First-principles data

Within r2SCAN meta-GGA, InGa7N8 (Cm) is found to have a hole Fröhlich mass of 1.4 m_e and an electron effective mass in the Fröhlich model of 0.17 m_e.

Within r2SCAN meta-GGA, CuAu-ordered Ga2SbAs (P-4m2) is found to have a hole Fröhlich mass of 0.23 m_e and an electron effective mass in the Fröhlich model of 0.030 m_e.

Mg6SeS5 (C2/m) was studied in r2SCAN meta-GGA, where its hole Fröhlich mass equals 1.2 m_e and its electron effective mass in the Fröhlich model equals 0.35 m_e.

Within r2SCAN meta-GGA, GaAl3N4 (Pmn21) is found to have a hole Fröhlich mass of 1.5 m_e and an electron effective mass in the Fröhlich model of 0.30 m_e.